Simulation summary

[r2SCAN meta-GGA] rhombohedral Au₃MgMnSn (R3m) (remark: not the ground state; doubtful: the cell and its end members may not have kept one structure): energy of mixing from MgMn4Sn and MgAu4Sn in the F-43m structure = -199.5 meV/atom